[linear response in r²SCAN] In₅S₇ [C2/m]: electron-phonon coupling λ = 0.35
[linear response in PBEsol] TiZr₃N₄ [R3̄m]: electron-phonon coupling λ = 0.69